Crystal	Space group	System	Functional	Disordering temperature T$_{dis}$ (MLIP-CE) [K]	Onset temperature of the fully disordered phase (ML-potential cluster expansion) [K]	Proportion of antisites at 1000 K predicted by a cluster expansion of machine learning interatomic potential energies [%]	E$_{ord}$ (MLIP-CE) [meV per atom]
Al2 Ni1 Pt2 Sr1	No. 65	pair: Ni Pt	PET-OMATPES, in a cluster expansion on structures that the potential relaxed and DFT didn't	517	527	66.7	20
Mn2FeGe	P4/mmm	pair: Fe Mn	PET-OMATPES, in a cluster expansion on structures that the potential relaxed and DFT didn't	197	204	66.7	8